Simulation summary

r2SCAN+U+rVV10 predicts that orthorhombic RbTl2VCl5 [Immm] has a m_h* along b of 4.8 m_e.
r²SCAN gives rhombohedral Sr3Pd7Ga2 [R-3m] a bare plasma frequency ω_pl of 3.32 eV, a root-mean-square Fermi velocity of 5.01 ×10⁵ m/s, an interconnect figure of merit ρλ of 23.6 ×10⁻¹⁶ Ω m², a minimum plasma energy ħω_p of 2.65 eV, a plasma frequency along the direction where it is highest of 4.37 eV and a product of resistivity and electron mean free path along the most favourable axis of 14.7 ×10⁻¹⁶ Ω m².
r²SCAN predicts that Fe5Co2 [P-1] has a density of states at the Fermi level of 0.36 per eV per atom.
r2SCAN+SOC predicts that tetragonal SrHg3Ga [I4mm] (ε_[100] = +0.75%, uniaxial) has a D(E) averaged from about 0.2 eV below to about 0.2 eV above E_F of 0.413 states/eV per atom.
HSE predicts that CsCl-type NdCd (remark: doubtful: the run may have ended in a false, metastable or unconverged electronic or spin state) has a net magnetization of 2.02 Bohr magnetons per atom.
r2SCAN with HSE06 band edges gives Vac(Al) in orthorhombic MgAl2S4 (magnesium thioaluminate) [Pnma] (Wyckoff site 4a, (x, y, z) = (0, 0, 0), atomic chemical potentials minimizing the defect formation energy) a formation energy (charge +3, Fermi level at VBM) of 0.60 eV, a formation energy (charge +2, Fermi level at VBM) of 1.16 eV, a formation energy (charge +1, Fermi level at VBM) of 2.03 eV, a formation energy (charge -1, Fermi level at VBM) of 4.30 eV, a formation energy (charge -2, Fermi level at VBM) of 6.18 eV and a formation energy (charge -3, Fermi level at VBM) of 8.44 eV.
r²SCAN gives CuCrHfS4 [P2/m] an energy above the hull (EAH) of 81 meV per atom, an energy of cohesion of 4.82 eV/atom, a theoretical density of 5.53 g/cm3 and an energy of formation including the spin-orbit interaction of -1.171 eV/atom.
r²SCAN gives β-silver telluride [P21/c] an average Bader charge of Ag of 0.17 e and an average Bader charge of Te of -0.34 e.
HSE gives rhombohedral Ba2AuScO6 [R-3m] a calculated bandgap energy of 3.67 eV.
GGA-PBEsol gives monoclinic Sc2InAl2N5 [C2/m] (+2% equibiaxial strain in (001), other strain components zero) a minimum optical phonon frequency ω_min at the Γ point (imaginary modes negative) of 74.86 1/cm, an average high-frequency dielectric constant of 8.023 and a directionally averaged long-wavelength refractive index of 2.833.
r2SCAN+U gives orthorhombic Ba2Ti5O9 [Pmm2] an E_f of -3.08 eV/atom.
vdW-DF-cx gives fct iron platinum (remark: without LO-TO splitting) an ω_max(Γ) of 257 1/cm.